Computed values

| Crystal | Symmetry | Theory | Remark | Result |
|---|---|---|---|---|
| Y6P2Te3Se | C2/m, #12 | r2SCAN+rVV10 | - | hull distance 8 meV per atom; cohesive energy Ec 5.45 eV per atom; DOS at the Fermi level 0.32 per eV per atom; bare Sommerfeld coefficient 9.0 mJ/(mol K²); mass per unit volume 5.65 g cm⁻³; formation enthalpy with spin-orbit coupling -1.829 eV per atom |
| Cs2V4O9 | P42/m, #84 | r2SCAN+U | - | vib. entropy (50 K) 50 J/(mol K); vib. entropy (100 K) 123 J/(mol K); vib. entropy (200 K) 252 J/(mol K); vib. entropy (298 K) 354 J/(mol K); vib. entropy (600 K) 574 J/(mol K); vib. entropy (1000 K) 754 J/(mol K) |
| amorphous Zn56Sn24Ga20 oxide | - | r2SCAN+rVV10 | a learned potential made the glass | lattice vibrational entropy at 300 K 2.60 k_B per atom; zero-point energy 63.6 meV per atom |
| VW2 | I4/mmm, #139 | PBEsol+DMFT | - | Sommerfeld coefficient γ 3.324 mJ/(mol K²) |